Simulation summary

formula	space group	method	result
Zn₂HgS₂Se	Imm2	SCAN+rVV10	volume of the conventional unit cell 265.5 Å³; number of formula units Z 2
Ni-Ag-Cu compound Ni₂AgCu	Fm-3m	PBE	volume of the conventional unit cell (Z = 4) 207.2 Å³
Zn2ICl3	Pmm2	r²SCAN+rVV10	volume of the conventional unit cell 158.4 Å³; number of formula units Z 1; volume per atom 26.40 Å³
KInAs₄ (potassium indium arsenide)	Fdd2	r2SCAN	volume of the conventional unit cell (48 atoms) 1293 Å³; volume per atom 26.93 Å³
Nb-V-In compound NbV₂In₃	C2/m	r²SCAN-L	volume of the conventional unit cell 217.4 Å³; number of atoms in the cell 12; volume per atom 18.12 Å³
La-Cu-Tl compound La₂Cu₂Tl	Cmmm	r2SCAN	volume of the conventional unit cell 247.0 Å³; number of atoms in the cell 10
Ba₃GaO (barium gallium oxide)	Pnma	r²SCAN+rVV10	volume of the conventional unit cell (20 atoms) 621.0 Å³
Ta-Mo-Fe compound TaMoFe₄	P-3m1	EAM (force field)	volume of the conventional unit cell (Z = 2) 157.1 Å³